Computed values

According to PET-OMat-S (machine-learned potential), In3ScC3 [P6_3/mmc, #194] has an atomic volume of 15.8 Å^3/atom.
At the DFT-r2SCAN level, Np-237 Mossbauer data on NpNa2RbO5 [Immm, #71] shows a δ_IS (Np, rel. to NpAl2) of -82 mm/s, a quadrupolar coupling constant at the Np nucleus of -104.30 mm/s, an electric field gradient V_zz at Np of -53.3 ×10²¹ V/m² and a neptunium electric field gradient (EFG) asymmetry parameter of 0.03.
At the DFT-r2SCAN level, ordered Na0.375Li0.625Br [R-3m, #166] shows a formation energy from the elements of -1.75 eV per atom.
At the DFT-r2SCAN level, a Nd2LiO3H(010) slab [Immm, #71] (slab thickness = 7.3 Å) shows an E_vac − E_VBM of 3.86 eV.
At the r²SCAN+rVV10 level, a-Si85N15 (at.%, ρ = 2.255 g/cm³) (remark: a learned potential made the glass; this method failed its lab check; its conductivities tend to be low) shows an Allen-Feldman thermal conductivity at 100 K of 0.437 W m-1 K-1, an Allen-Feldman thermal conductivity at 150 K of 0.583 W m-1 K-1, an Allen-Feldman thermal conductivity at 200 K of 0.665 W m-1 K-1, an Allen-Feldman thermal conductivity at 250 K of 0.714 W m-1 K-1, an Allen-Feldman thermal conductivity at 400 K of 0.777 W m-1 K-1 and an Allen-Feldman thermal conductivity at 500 K of 0.794 W m-1 K-1.
At the HSE03 level, a sheet of CrMn3Te8 [R-3m] (2 layers) shows a net magnetic moment μ of 0.95 μB per atom.
According to r²SCAN+rVV10 shifted to the HSE06 gap, C13H17ClN4O3 [P-1] has a long-wavelength limit of the optical refractive index n_∞ of 1.80, an optical dielectric constant of 3.23, an optical constant n at 589 nm of 1.87, a static electronic birefringence of 0.380, a Δn at 589 nm of 0.501 and an Abbe coefficient of 11.
At the DFT-r2SCAN level, Ti16C5N3 [Cm, #8] shows an elastic tensor component C11 of 295 GPa, an elastic tensor component C12 of 119 GPa, an elastic tensor component C13 of 83.9 GPa, an elastic tensor component C22 of 303 GPa, an elastic tensor component C23 of 81.7 GPa and an elastic tensor component C33 of 325 GPa.
According to r²SCAN+rVV10, BiTl2SbS4 [Imma, #74] has an imaginary part of the interband dielectric function at 0.5 eV of 1.9, an imaginary part of the interband dielectric function at 0.75 eV of 2.6, an imaginary part of the interband dielectric function at 1 eV of 3.9, an imaginary part of the interband dielectric function at 1.25 eV of 5.5, an imaginary part of the interband dielectric function at 1.5 eV of 8.6 and an imaginary part of the interband dielectric function at 2 eV of 12.
At the HSE06 with spin-orbit coupling where it matters, over all directions level, brownmillerite In2Ba2O5 shows an electron effective mass of 0.29 m_e.
According to r²SCAN+rVV10, cubic NaCl(100)/stannite Ag2ZnSnS4(001) has a work of separation of 0.429 J/m², a shortest interatomic distance across the interface of 2.98 Å and a dipole-induced potential shift at the interface of -0.475 eV.
At the DFT-r2SCAN level, Li4Al3Ge3O12Cl [P-43n] (remark: signs depend on the cell's orientation) shows a Pockels coefficient r41 of -0.50 pm/V.